First-principles data

MoNb₅N₆ in P-6m2, hexagonal was studied in r2SCAN+SOC, where its volume of the conventional unit cell (12 atoms) equals 126.6 Å³ and its volume per atom equals 10.55 Å³.
SiO2 in P6222 was studied in BKS (force field), where its unit cell volume equals 124.3 Å³ and its number of atoms in the cell equals 9.
Within DFT-r2SCAN, SrZr₃C₂N₂ in R-3m, rhombohedral is found to have a volume of the conventional unit cell (hexagonal axes, 24 atoms) of 331.4 Å³.
Within r2SCAN+D3(BJ)-ATM, LaPdZnGa₂ in I-4m2, tetragonal is found to have a conventional cell volume (Z = 2) of 193.8 Å³.
Within DFT-r2SCAN, LiSrCl₃ in Pnma, orthorhombic is found to have a volume of the conventional unit cell (20 atoms) of 454.4 Å³ and a volume per atom of 22.72 Å³.
Within DFT-r2SCAN, Sc₁₂ZrAl₃ in P4/mmm, tetragonal is found to have a unit cell volume (Z = 1) of 360.0 Å³.
Ga4PAs2Sb in Pmm2 was studied in DFT (LDA), where its unit-cell volume equals 183.5 Å³ and its number of formula units Z equals 1.
Within r2SCAN+SOC, Ca2AuCu in P4/mmm is found to have a cell volume of 90.47 Å³ and a number of formula units Z of 1.
rock-salt CaS in Fm-3m was studied in vdW-DF3-opt2, where its volume of the unit cell equals 179.9 Å³ and its number of atoms in the cell equals 8.
Within vdW-DF-cx, HfTa₂C₂Si in P-3m1, trigonal is found to have a unit cell volume of 80.49 Å³, a number of atoms in the cell of 6 and a volume per atom of 13.41 Å³.
WCu₂Al in P4/mmm, tetragonal was studied in DFT-r2SCAN, where its volume of the unit cell (Z = 1) equals 52.48 Å³.
MnSe₂O₅ in Pbcn, orthorhombic was studied in r2SCAN+U, where its unit-cell volume (Z = 4) equals 460.8 Å³.
Sr₃Ti₂RuO₉ in P4/mmm, tetragonal was studied in DFT-PBEsol (remark: doubtful), where its unit cell volume (Z = 1) equals 176.8 Å³.
ordered Sn₀.₀₆₂₅Ge₀.₇₅Si₀.₁₈₇₅ in P3m1, trigonal was studied in PET-OMAD-S (machine-learned potential), where its cell volume equals 365.4 Å³ and its number of atoms in the cell equals 16.
Within DFT-r2SCAN, KH₂PO₃Se in Cm, monoclinic is found to have a unit-cell volume (16 atoms) of 237.5 Å³.
TaCu₂ in Fmmm, orthorhombic was studied in MACE-MPA-0 (machine-learned potential), where its unit cell volume (Z = 4) equals 168.7 Å³ and its volume per atom equals 14.06 Å³.
KAgF₆ in R-3m, rhombohedral was studied in DFT-HSE06, where its volume of the unit cell (hexagonal axes, 24 atoms) equals 379.5 Å³ and its volume per atom equals 15.81 Å³.
BN in P-6m2, hexagonal was studied in rev-vdW-DF2, where its unit cell volume equals 35.48 Å³, its number of atoms in the cell equals 4 and its volume per atom equals 8.869 Å³.
Within GFN1-xTB (tight binding), Mo₃ReS₈ in Imm2, orthorhombic (remark: doubtful: it relaxed to a cell whose proportions differ from the given one's by over 8%) is found to have a cell volume (24 atoms) of 425.7 Å³ and a volume per atom of 17.74 Å³.
Within DFT (LDA), In₅N₂PAs₂ in R3m, rhombohedral is found to have a unit cell volume (hexagonal axes, 30 atoms) of 650.1 Å³.
CaThSi₂ in Pmmn, orthorhombic was studied in r2SCAN+rVV10, where its cell volume V (Z = 2) equals 190.4 Å³ and its volume per atom equals 23.80 Å³.
Within DFT-PBEsol, Sc₃AlN₄ in C2/m, monoclinic is found to have a conventional cell volume of 167.8 Å³, a number of formula units Z of 2 and a volume per atom of 10.48 Å³.
CdV2O6 in C2/m was studied in BLYP, where its cell volume equals 272.5 Å³ and its number of formula units Z equals 2.
Within DFT-r2SCAN, GeO₂ in C2/m, monoclinic is found to have a cell volume V (Z = 6) of 176.5 Å³ and a volume per atom of 9.807 Å³.
Within optB88-vdW, Ca₂Pd₂CoNiP₄ in C222, orthorhombic is found to have a conventional cell volume (Z = 2) of 318.5 Å³.
Li₂Ti₂Tc₂O₉ in P-3c1, trigonal was studied in DFT-r2SCAN, where its cell volume equals 306.6 Å³ and its number of atoms in the cell equals 30.
Li₄Sc₃USe₈ in R-3m, rhombohedral was studied in DFT-r2SCAN, where its unit cell volume (hexagonal axes) equals 1036 Å³, its number of formula units Z equals 3 and its volume per atom equals 21.59 Å³.
Within DFT-PBEsol, Hf₃Ni₂Si₃Ge in Cm, monoclinic is found to have a unit-cell volume (Z = 2) of 269.0 Å³.
Zr₂InN MAX phase was studied in DFT-r2SCAN, where its unit cell volume (Z = 2) equals 139.7 Å³.
TiS in P6₃/mmc, hexagonal was studied in DFT-HSE06, where its volume of the unit cell equals 57.64 Å³ and its number of formula units Z equals 2.
Within r2SCAN+D4+SOC, ordered MgSe₀.₁₂₅Te₀.₈₇₅ in Pmm2, orthorhombic is found to have a cell volume V (16 atoms) of 518.5 Å³ and a volume per atom of 32.41 Å³.
Within DFT-HSE06, SrZnAsH in P3m1, trigonal is found to have a cell volume V of 74.95 Å³ and a number of atoms in the cell of 4.